Calculated properties

crystal; symmetry; case; theory; result
CuCeTlS3; Cmcm; -; r²SCAN; "EFG tensor eigenvalue V_zz for Tl 3.68 ×10²¹ V/m²; EFG asymmetry parameter η at the Tl site 0.56; EFG tensor eigenvalue V_zz for Cu -0.68 ×10²¹ V/m²; EFG asymmetry parameter η at the Cu site 0.40; absolute value of the nuclear quadrupole coupling constant of copper 3.61 MHz; highest ν_NQR(Cu) 1.85 MHz"
ordered Mg0.5Cd0.5Se; P-4m2; Se on the Cd site; r2SCAN+rVV10 with HSE06 band edges; "number of singly occupied orbitals in the +2 charge state 0.00; number of singly occupied orbitals in the +1 charge state 1; number of singly occupied orbitals in the 0 charge state 0.00; number of singly occupied orbitals in the -1 charge state 1; number of singly occupied orbitals in the -2 charge state 0.00"
ZnSc2La; P4/mmm; -; r²SCAN; "Im ε_inter at ħω = 0.5 eV 33; Im ε_inter at ħω = 0.75 eV 36; Im ε_inter at ħω = 1 eV 44; Im ε_inter at ħω = 1.25 eV 32; Im ε_inter at ħω = 1.5 eV 30; Im ε_inter at ħω = 2 eV 20"
rhombohedral NaLuS2(10-14)/cubic SrS(100); -; -; r2SCAN+rVV10 with HSE06 band edges; "VBO (NaLuS2 − SrS) -0.160 eV; CBO (NaLuS2 − SrS) -0.329 eV"
PaCe2Cs2S6; C2/m; -; r2SCAN+rVV10; electron effective mass m* 12.00 m₀
Ta2Ca2O7; C2/m; -; HSE06+BSE; "E_B of the lowest-lying direct exciton 1.647 eV; energy of the lowest optically active exciton 4.860 eV; refractive index n at 589 nm with electron-hole interaction 1.922"
AgBa2AtO6; R-3; -; r²SCAN; "nearest-neighbour At–O distance 2.04 angstrom; nearest-neighbour Ag–O distance 2.27 angstrom; nearest-neighbour Ba–O distance 2.80 angstrom"
RbSeH; P21/m; -; HSE; "calculated direct gap E_g^dir 3.69 eV; bandgap calculated with spin–orbit coupling (SOC) 3.57 eV; calculated minimum direct band gap with spin-orbit coupling 3.57 eV"